{"formula": "Mg4Ir2B3", "sg": "C2/m", "xc": "r²SCAN", "number of 5d electrons per iridium atom in filled states": 8.2, "barycentre of the filled part of the Ir 5d band referenced to the Fermi energy [eV]": -3.54, "number of 2p electrons per boron atom in filled states": 3.0, "barycentre of the filled part of the B 2p band referenced to the Fermi energy [eV]": -4.01}
{"formula": "C14H10MnN6Ni", "sg": "C2/m", "xc": "r²SCAN+rVV10 shifted to the HSE06 gap", "photon energy at which the direct absorption coefficient reaches 1 μm⁻¹ [eV]": 3.49, "computed absorption edge offset above Eg [eV]": 0.00, "photon energy at which the direct absorption coefficient reaches 10 μm⁻¹ [eV]": 4.45, "optical absorption coefficient for vertical transitions at a wavelength of 589 nm [per μm]": 0.00, "ideal solar cell efficiency η (thickness L = 0.5 μm, direct absorption) [%]": 1.3}
{"formula": "Cs2Ce3Br8", "sg": "P-1", "xc": "r²SCAN+U", "computed lowest direct bandgap [eV]": 0.30}
{"formula": "Zr2PdSi2", "sg": "P4/mbm", "xc": "GGA-PBEsol", "volume [Å3/atom]": 16.6}
{"formula": "SnGeO3", "sg": "R-3", "xc": "r²SCAN", "EFG tensor eigenvalue Vzz for Sn [×10²¹ V/m²]": -24.7, "asymmetry parameter of the electric field gradient at Sn": 0.29, "EFG tensor eigenvalue Vzz for Ge [×10²¹ V/m²]": -3.36, "asymmetry parameter of the electric field gradient at Ge": 0.66, "modulus of the germanium nuclear quadrupole coupling e²Qq/h [MHz]": 15.9, "highest Ge NQR frequency [MHz]": 2.56}
{"formula": "cubic perovskite barium bismuth oxide", "xc": "DFT-LDA", "electronic density of states near the Fermi level (within about 0.2 eV) [states/eV per atom]": 0.159}
{"formula": "TiWPtAl3", "sg": "Amm2", "case": "ε_[010] = -1%, uniaxial", "xc": "r²SCAN+SOC", "electronic density of states near the Fermi level (within about 0.2 eV) [states/eV per atom]": 0.311, "strain-induced change in total energy [meV/atom]": 0.565, "uniaxial normal stress (compression negative) [GPa]": -1.343}
{"formula": "KPbBiSe3", "sg": "P2_1/m", "xc": "HSE", "computed lowest direct bandgap [eV]": 1.72, "computed E_gap with SO coupling [eV]": 0.86, "computed smallest same-k valence-to-conduction gap with SOC [eV]": 1.10, "experiment": "KPbBiSe3 (cubic, Fm-3m): band gap = 0.58 eV"}
{"formula": "CsAgNiF5", "sg": "Imma", "xc": "r²SCAN+U", "EFG tensor eigenvalue Vzz for Ni [×10²¹ V/m²]": 0.51, "asymmetry parameter of the electric field gradient at Ni": 0.82, "modulus of the nickel nuclear quadrupole coupling e²Qq/h [MHz]": 2.02, "highest Ni NQR frequency [MHz]": 1.12}
{"formula": "La2Au3Ga", "sg": "Pmm2", "case": "constrained to the Sr2Au3Ga lattice", "xc": "PET-OMAD-S (machine-learned potential)", "lowest optical phonon frequency at Γ (imaginary shown as negative) [1/cm]": 39.56}
{"formula": "Ni2Cu", "sg": "I4/mmm", "xc": "r²SCAN", "mean atoms-in-molecules (AIM) basin volume for Ni [Å³]": 10.8, "mean atoms-in-molecules (AIM) basin volume for Cu [Å³]": 10.9}
{"formula": "double perovskite Ba2MnReO6", "xc": "r²SCAN", "Mn spin moment magnitude (with SOC) [Bohr magnetons]": 4.11, "Re spin moment magnitude (with SOC) [Bohr magnetons]": 0.36, "net spin moment μS from a spin-orbit calculation [μB per formula unit]": 4.02}
{"formula": "Ti2NbZn6", "sg": "P6/mmm", "xc": "r²SCAN", "remark": "metallic, and in good metals electrons carry most of the heat", "Pugh ratio (K/G)": 1.47, "longitudinal wave speed cL [km s⁻¹]": 5.79, "transverse speed of sound [km s⁻¹]": 3.46, "average sound velocity [km s⁻¹]": 3.83, "Debye temperature (ΘD) [K]": 462, "minimum lattice thermal conductivity κ_min [W m⁻¹ K⁻¹]": 1.2}
{"formula": "α-niobium(IV) oxide", "sg": "I4_1/a", "case": "neutral interstitial hydrogen, 48-site supercell", "xc": "BLYP", "computed widest DOS gap near the Fermi level EF [eV]": 0.318, "computed gap between the highest occupied and lowest unoccupied levels [eV]": 0.000, "experiment": "undoped NbO2 (I41/a): band gap = 0.88 eV"}
{"formula": "CoFeGe2O6", "sg": "C2/c", "case": "for T = 600 K", "xc": "r²SCAN+U", "phononic part of the thermal conductivity for heat flow along the crystallographic a axis [W m⁻¹ K⁻¹]": 3.5, "lattice thermal conductivity κl in the b direction [W m⁻¹ K⁻¹]": 3.4, "c-axis lattice thermal conductivity [W m⁻¹ K⁻¹]": 5.0}
{"formula": "Nb3Fe3Ni3InGa2", "sg": "Imm2", "xc": "r²SCAN+rVV10", "volume [Å3/atom]": 13.6}
{"formula": "PrCuSn", "sg": "P63/mmc", "xc": "HSE", "remark": "4f levels left out", "computed band gap [eV]": 0.00}
{"formula": "TaBe12", "sg": "I4/mmm", "xc": "r²SCAN", "spectral reflectance R(λ) at 450 nm [%]": 45, "spectral reflectance R(λ) at 550 nm [%]": 53, "spectral reflectance R(λ) at 633 nm [%]": 53, "spectral reflectance R(λ) at 650 nm [%]": 54}
{"formula": "Na3In(PO4)2", "sg": "C2/m", "xc": "r²SCAN", "frequency of the highest polar LO mode [1/cm]": 1196}
{"formula": "BaLaNi4In4", "sg": "P2/m", "xc": "GGA-PBEsol", "magnetic moment per atom [μB per atom]": 0.00}
{"formula": "NbRh2Zn", "sg": "Pmmn", "xc": "r²SCAN", "N(EF) [per eV per atom]": 0.57}
{"formula": "Sc4Pt2Cu3", "sg": "P-3m1", "xc": "r²SCAN", "volume [Å3/atom]": 17.1}
{"formula": "MgNiPtO4", "sg": "Imma", "xc": "r²SCAN+U", "shear modulus G [GPa]": 57.1, "elastic modulus (E) [GPa]": 154, "Poisson's ratio ν": 0.35, "calculated density [g/cm^3]": 7.33, "hydrostatic bulk modulus [GPa]": 167, "universal anisotropy index A^U": 0.63}
{"formula": "WNi6Zn", "sg": "P4/mmm", "case": "+2% equibiaxial strain in (001), other strain components zero", "xc": "GGA-PBEsol", "lowest optical phonon frequency at Γ (imaginary shown as negative) [1/cm]": 129.1}
{"formula": "Nb6Co16Si7", "sg": "Fm-3m", "xc": "r²SCAN", "formation energy per atom [eV/atom]": -0.47}
{"formula": "Sr2TiO4(001)/ZrSe2(0001) interface", "xc": "r²SCAN+rVV10", "work of interfacial separation [J/m2]": 0.40, "shortest nearest-neighbour distance across the interface [Å]": 3.08, "interface dipole Δ [eV]": -1.15}
{"formula": "4H-BaRuO3", "sg": "P63/mmc", "case": "dilute Cu solute", "xc": "r²SCAN", "remark": "it replaces Ru; with a chemical potential of -1.73 eV for the replaced atom", "enthalpy of dissolution of the solute from its elemental form [eV]": -0.69}
{"formula": "UCoSn", "sg": "P-62m", "xc": "r²SCAN", "calculated density [g/cm^3]": 11.71, "E_compound − E_competing phases [meV/atom]": -3, "E_coh [eV/atom]": 4.69, "DOS at the Fermi level [per eV per atom]": 0.50}
{"formula": "LaRhPF", "sg": "P4/nmm", "xc": "r²SCAN", "Drude plasma frequency [eV]": 1.74, "Fermi velocity vF (rms) [×10⁵ m/s]": 3.11, "product of electrical resistivity ρ and carrier mean free path λ [×10⁻¹⁶ Ω m²]": 55.6, "smallest intraband plasma frequency [eV]": 0.90, "maximum plasma frequency [eV]": 2.03, "ρλ along the most favorable axis [×10⁻¹⁶ Ω m²]": 41.1}
{"formula": "perovskite calcium titanium trioxide", "sg": "Pnma", "case": "calcium antisite on the titanium site, at the chemical potential limit most favorable to the defect", "xc": "r²SCAN with HSE06 band edges", "remark": "further charges may be stable; By its imaginary polar vibration the perfect crystal would distort at 0 K, and these numbers are for the undistorted form", "charge-state 0 formation energy (EF at the VB maximum) [eV]": 4.73, "charge-state -1 formation energy (EF at the VB maximum) [eV]": 4.97, "charge-state -2 formation energy (EF at the VB maximum) [eV]": 5.87}
{"formula": "GaAl3P4", "sg": "P-43m", "case": "aluminum self-interstitial", "xc": "r²SCAN with HSE06 band edges", "remark": "further charges may be stable", "number of unpaired electrons per defect of charge +3": 0.00, "number of unpaired electrons per defect of charge +2": 1, "number of unpaired electrons per defect of charge +1": 0.00}
{"formula": "MgNi2P2", "sg": "I4/mmm", "case": "Mn substituting for Ni, 1 in 10", "xc": "PBEsol+DMFT", "max. long-lived d moment (PM state) [Bohr magnetons]": 0.553, "largest instantaneous d-shell magnetic moment [Bohr magnetons]": 1.943}